Computed values

PBEsol run on NaPCO (space group R3m) finished: unit cell volume (hexagonal axes, 12 atoms) = 255.9 Å³